anti-K2NiF4-type Br₂K₄O by SevenNet-0 (machine-learned potential) → unit cell volume (Z = 2) 461.9 Å³
Bi₂SSb₂SeTe₄ (P2/m) by HSE06+D3(BJ) → unit-cell volume 291.3 Å³, number of formula units Z 1, volume per atom 29.13 Å³